Calculated properties

* Al2TeS2 (I41md): PBEsol, with the gap widened to HSE06's electronic permittivity with the gap widened to HSE06's 5.1, static permittivity with the gap widened to HSE06's 7.5